Calculated properties

| crystal | space group | theory | net magnetization [μ_B/atom] |
|---|---|---|---|
| orthorhombic KAs₂BrCl₆ | Cmc2₁, #36 | r²SCAN+rVV10 | 0.00 |
| cubic intermetallic BaCuBi₃ | Pm3̄m, #221 | r²SCAN+rVV10 | 0.00 |
| MoSi2O7 | C2 | r2SCAN | 0.00 |
| TlAgTe2 | P4/nmm | r²SCAN+rVV10 | 0.00 |
| Tl4BaV2O8 | I41/a | r²SCAN+rVV10 | 0.00 |
| FeF3 | C2 | r²SCAN+U | 0.25 |
| rhombohedral Li₂TcCl₆ (lithium technetium chloride) | R3̄, #148 | r2SCAN | 0.00 |
| Sr7H12Br2 | P-6 | r2SCAN | 0.00 |